DFT results

## Y2Ni3AlGe4 (P-4m2, no. 115)
r2SCAN meta-GGA results
unscreened plasma energy of free electrons: 4.39 eV
least unscreened plasma energy over polarisations: 2.86 eV
lowest plasmon: 16.56 eV
sunlight absorbed by an opaque piece: 46 %
daylight through a 10 nm film: 27 %
width of hyperbolic range: 0.00 eV

## BaMg8Zn4 (I4/mmm, no. 139)
r2SCAN meta-GGA results
unscreened plasma energy of free electrons: 4.43 eV
least unscreened plasma energy over polarisations: 3.77 eV
lowest plasmon: 10.73 eV
plasmonic quality −ε1/ε2 at 633 nm: 1.2
sunlight absorbed by an opaque piece: 22 %
daylight through a 10 nm film: 20 %

## Ca9In4H (I4/m, no. 87)
r2SCAN meta-GGA results
unscreened plasma energy of free electrons: 1.84 eV
least unscreened plasma energy over polarisations: 1.57 eV
lowest plasmon: 10.50 eV
plasmonic quality −ε1/ε2 at 633 nm: 0.45
sunlight absorbed by an opaque piece: 44 %
daylight through a 10 nm film: 38 %

## HfGe (Pnma, no. 62)
r2SCAN meta-GGA results
unscreened plasma energy of free electrons: 2.66 eV
least unscreened plasma energy over polarisations: 2.53 eV
lowest plasmon: 18.79 eV
sunlight absorbed by an opaque piece: 45 %
daylight through a 10 nm film: 25 %
width of hyperbolic range: 0.00 eV

## La3RhIrPdSn3 (P-6, no. 174)
r2SCAN meta-GGA results
unscreened plasma energy of free electrons: 2.77 eV
least unscreened plasma energy over polarisations: 2.57 eV
lowest plasmon: 13.40 eV
sunlight absorbed by an opaque piece: 50 %
daylight through a 10 nm film: 24 %
width of hyperbolic range: 0.00 eV

## Mg3Rh2Au (Cmmm, no. 65)
r2SCAN meta-GGA results
unscreened plasma energy of free electrons: 5.03 eV
least unscreened plasma energy over polarisations: 4.02 eV
plasmonic quality −ε1/ε2 at 633 nm: 0.46
sunlight absorbed by an opaque piece: 36 %
daylight through a 10 nm film: 28 %
mean interband ε2 from 800 to 2500 nm: 35

## PtZnSn (F-43m, no. 216)
r2SCAN meta-GGA results
unscreened plasma energy of free electrons: 8.10 eV
lowest plasmon: 14.66 eV
plasmonic quality −ε1/ε2 at 633 nm: 3.1
sunlight absorbed by an opaque piece: 23 %
daylight through a 10 nm film: 57 %
mean interband ε2 from 800 to 2500 nm: 22

## TiNbMoIr (F-43m, no. 216)
r2SCAN meta-GGA results
unscreened plasma energy of free electrons: 4.00 eV
lowest plasmon: 14.45 eV
sunlight absorbed by an opaque piece: 38 %
daylight through a 10 nm film: 10 %
mean interband ε2 from 800 to 2500 nm: 35

## Ti2V2Rh (I4/mmm)
r2SCAN meta-GGA results
unscreened plasma energy of free electrons: 3.32 eV
lowest plasmon: 10.00 eV
plasmonic quality −ε1/ε2 at 633 nm: 0.15
sunlight absorbed by an opaque piece: 38 %
daylight through a 10 nm film: 20 %
mean interband ε2 from 800 to 2500 nm: 55

## Sc2Hf3ZrN6 (C2/m, no. 12)
r2SCAN meta-GGA results
unscreened plasma energy of free electrons: 6.70 eV
least unscreened plasma energy over polarisations: 6.18 eV
lowest plasmon: 2.78 eV
width of clear window above plasmon: 0.22 eV
plasmonic quality −ε1/ε2 at 633 nm: 7.2
sunlight absorbed by an opaque piece: 18 %

## Sc5RuGa4 (P4/mmm)
r2SCAN meta-GGA results
unscreened plasma energy of free electrons: 3.31 eV
least unscreened plasma energy over polarisations: 3.00 eV
lowest plasmon: 14.11 eV
sunlight absorbed by an opaque piece: 44 %
daylight through a 10 nm film: 18 %
width of hyperbolic range: 0.00 eV

## V3Mo3Al2 (R32)
r2SCAN meta-GGA results
unscreened plasma energy of free electrons: 2.41 eV
lowest plasmon: 21.07 eV
sunlight absorbed by an opaque piece: 38 %
daylight through a 10 nm film: 14 %
width of hyperbolic range: 0.00 eV
mean interband ε2 from 800 to 2500 nm: 55

## Y2Rh4Ge3Sb (P-4m2, no. 115)
r2SCAN meta-GGA results
unscreened plasma energy of free electrons: 3.97 eV
least unscreened plasma energy over polarisations: 2.74 eV
lowest plasmon: 18.23 eV
plasmonic quality −ε1/ε2 at 633 nm: 0.22
sunlight absorbed by an opaque piece: 43 %
daylight through a 10 nm film: 34 %

## Gd2Ni7 (R-3m, no. 166)
r2SCAN meta-GGA results
unscreened plasma energy of free electrons: 2.82 eV
least unscreened plasma energy over polarisations: 2.32 eV
plasmonic quality −ε1/ε2 at 633 nm: 0.24
sunlight absorbed by an opaque piece: 37 %
daylight through a 10 nm film: 20 %
mean interband ε2 from 800 to 2500 nm: 47

## BiZrGe2O8 (I-4m2)
r2SCAN meta-GGA results
unscreened plasma energy of free electrons: 2.40 eV
least unscreened plasma energy over polarisations: 0.31 eV
lowest plasmon: 1.29 eV
interband onset: 1.84 eV
width of clear window above plasmon: 0.56 eV
sunlight absorbed by an opaque piece: 76 %

## MnRh5Ga4 (P4/mmm)
r2SCAN meta-GGA results
unscreened plasma energy of free electrons: 4.20 eV
least unscreened plasma energy over polarisations: 3.62 eV
lowest plasmon: 19.44 eV
sunlight absorbed by an opaque piece: 47 %
daylight through a 10 nm film: 24 %
width of hyperbolic range: 0.00 eV